Q: What does r2SCAN give for trigonal Hf2Rh3Ga (P-3m1, no. 164)?
A: The reflectance (λ = 450 nm) is 41 %, the reflectance (λ = 550 nm) is 36 %, the reflectance (λ = 633 nm) is 37 % and the reflectance (λ = 650 nm) is 38 %.

Q: What does r2SCAN give for Y2AlGe2 (Immm)?
A: The reflectance (λ = 450 nm) is 49 %, the reflectance (λ = 550 nm) is 50 %, the reflectance (λ = 633 nm) is 51 % and the reflectance (λ = 650 nm) is 51 %.